Within DFT (r2SCAN), Sc$_8$CO$_3$N$_4$ (space group No. 166) is found to have a unscreened plasma energy of free electrons of 4.42 eV, a least unscreened plasma energy over polarisations of 4.36 eV, a lowest plasmon of 1.65 eV, a width of clear window above plasmon of 0.24 eV, a sunlight absorbed by an opaque piece of 55 % and a daylight through a 10 nm film of 72 %. ordered Mg$_{0.25}$Cd$_{0.75}$S$_{0.5}$Te$_{0.5}$ (space group No. 8) was studied in DFT (PBEsol), where its volume equals 28.6 Å³/atom. Within r2SCAN+U, Sr$_2$MnAlO$_6$ (space group No. 225) is found to have an absorption of a small sphere in water (400 to 700 nm) of 1.1 μm²/μm³ and an absorption of a small sphere in water (700 to 1350 nm) of 16 μm²/μm³. Within r2SCAN+rVV10, ordered Ba$_{0.5}$Sr$_{2.5}$As$_2$ (space group No. 12) is found to have an electron density of states mass of 0.83 m_e, an effective density of conduction states at 300 K of 1.9e+19 per cm³, a distance to the next conduction band of 1.03 eV, a hole mass of 0.41 m_e, a hole density of states mass of 1.3 m_e and an effective density of valence states at 300 K of 3.8e+19 per cm³. Within DFT (r2SCAN), SiZrMgON glass (20.8 at.% Si, 8 at.% Zr, 7.6 at.% Mg, 60.4 at.% O and 3.2 at.% N) (remark: a learned potential made the glass) is found to have a static dielectric constant of 8.724. In experiments on ZrNi (CrB type, Cmcm), the band gap is 0 eV (a metal, no gap). Within DFT (r2SCAN), ZrNi (space group No. 62) is found to have a computed band gap of 0.00 eV. C40 VSi2 (space group P6422) was studied in DFT (r2SCAN), where its states at the Fermi level per eV per atom of its element (V 3d) equals 1.29 and its states at the Fermi level per eV per atom of its element (Si 3p) equals 0.091. Within DFT (r2SCAN), Sr$_2$AgSn$_3$ (space group No. 69) is found to have a wavelength (dip in reflectance) of 420 nm and a reflectance (dip in reflectance) of 45 %. Cd$_2$ZnTe$_3$ (space group No. 71) was studied in hybrid DFT (HSE06) (remark: doubtful: it includes the strain energy of another functional's geometry), where its formation energy equals -0.33 eV/atom. Within hybrid DFT (HSE06), Y2ZnAl (space group P4/mmm) (remark: doubtful: it includes the strain energy of another functional's geometry) is found to have an energy relative to the Fm-3m structure of 2.25 meV/atom. Li$_5$NiF$_8$ (space group No. 65) was studied in hybrid DFT (HSE06), where its computed least direct gap equals 3.31 eV. Within DFT (r2SCAN), MgAg4Al (space group Amm2) is found to have an electron phonon coupling lambda of 0.32, a three lowest branches share of lambda of 33 %, a superconducting temperature of 0.00 K, a superconducting temperature anisotropic of 0.00 K, a Sommerfeld coefficient with phonon enhancement of 5.2 mJ/(K² mol of formula units) and a states of both spins at Fermi level of 0.28 per eV per atom.